## ZrTi3Se8 [R-3m]
r2SCAN+rVV10 results
imaginary part of the interband dielectric function at 0.5 eV: 2.4
imaginary part of the interband dielectric function at 0.75 eV: 9.0
imaginary part of the interband dielectric function at 1 eV: 9.2
imaginary part of the interband dielectric function at 1.25 eV: 10
imaginary part of the interband dielectric function at 1.5 eV: 24
imaginary part of the interband dielectric function at 2 eV: 8.6

## Sc2Pd3Ge2 (scandium palladium germanide) [C2/m]
r2SCAN results
imaginary part of the interband dielectric function at 3 eV: 14
imaginary part of the interband dielectric function at 5 eV: 7.5

## RhPd2Sn4 [C2/m]
r2SCAN results
imaginary part of the interband dielectric function at 3 eV: 16
imaginary part of the interband dielectric function at 5 eV: 7.9

## Au3ZnGa2 [Pmmn]
r2SCAN results
imaginary part of the interband dielectric function at 0.5 eV: 56
imaginary part of the interband dielectric function at 0.75 eV: 42
imaginary part of the interband dielectric function at 1 eV: 51
imaginary part of the interband dielectric function at 1.25 eV: 55
imaginary part of the interband dielectric function at 1.5 eV: 44
imaginary part of the interband dielectric function at 2 eV: 30

## Hf2Fe3Pt intermetallic [P6_3/mmc]
r2SCAN results
imaginary part of the interband dielectric function at 3 eV: 15
imaginary part of the interband dielectric function at 5 eV: 8.4

## PdIn6Sb2 (palladium indium antimonide) [P-62m]
r2SCAN+rVV10 results
imaginary part of the interband dielectric function at 0.5 eV: 95
imaginary part of the interband dielectric function at 0.75 eV: 83
imaginary part of the interband dielectric function at 1 eV: 81
imaginary part of the interband dielectric function at 1.25 eV: 73
imaginary part of the interband dielectric function at 1.5 eV: 48
imaginary part of the interband dielectric function at 2 eV: 28

## La2Cu4AgAl3 intermetallic [P-4m2]
r2SCAN results
imaginary part of the interband dielectric function at 3 eV: 7.6
imaginary part of the interband dielectric function at 5 eV: 7.7

## Mg3RhGa4 intermetallic [C2/m]
r2SCAN results
imaginary part of the interband dielectric function at 0.5 eV: 76
imaginary part of the interband dielectric function at 0.75 eV: 68
imaginary part of the interband dielectric function at 1 eV: 41
imaginary part of the interband dielectric function at 1.25 eV: 31
imaginary part of the interband dielectric function at 1.5 eV: 29
imaginary part of the interband dielectric function at 2 eV: 23

## YMgAl intermetallic [P-62m]
r2SCAN results
imaginary part of the interband dielectric function at 0.5 eV: 36
imaginary part of the interband dielectric function at 0.75 eV: 44
imaginary part of the interband dielectric function at 1 eV: 42
imaginary part of the interband dielectric function at 1.25 eV: 43
imaginary part of the interband dielectric function at 1.5 eV: 38
imaginary part of the interband dielectric function at 2 eV: 23

## GdNiSb2 [P4/nmm]
r2SCAN results
imaginary part of the interband dielectric function at 0.5 eV: 93
imaginary part of the interband dielectric function at 0.75 eV: 51
imaginary part of the interband dielectric function at 1 eV: 31
imaginary part of the interband dielectric function at 1.25 eV: 20
imaginary part of the interband dielectric function at 1.5 eV: 15
imaginary part of the interband dielectric function at 2 eV: 11

## YZnSi (yttrium zinc silicide) [P-6m2]
r2SCAN results
imaginary part of the interband dielectric function at 3 eV: 11
imaginary part of the interband dielectric function at 5 eV: 11

## FeRh2Cu2 [R-3m]
r2SCAN results
imaginary part of the interband dielectric function at 0.5 eV: 58
imaginary part of the interband dielectric function at 0.75 eV: 46
imaginary part of the interband dielectric function at 1 eV: 40
imaginary part of the interband dielectric function at 1.25 eV: 38
imaginary part of the interband dielectric function at 1.5 eV: 32
imaginary part of the interband dielectric function at 2 eV: 28